DFT results

According to r2SCAN, Co5Cr [Cm, #8] (remark: doubtful) has a unit cell volume (12 atoms) of 130.6 Å³.

At the PBEsol level, CdCu6Si [P-6m2, #187] shows a unit cell volume (8 atoms) of 99.20 Å³ and a volume per atom of 12.40 Å³.

At the revM06 level, rock-salt SnSe [Fm-3m] shows a unit cell volume of 218.8 Å³ and a number of atoms in the cell of 8.

According to LDA, FeTeTi [F-43m, #216] has a unit cell volume (12 atoms) of 191.4 Å³.